| Compound | Symmetry | Functional | Mean imaginary dielectric constant ε₂ due to interband transitions at wavelengths of 800 to 2500 nm |
|---|---|---|---|
| Pt2SrSb2 | C2/m, No. 12 | DFT (r2SCAN) | 17 |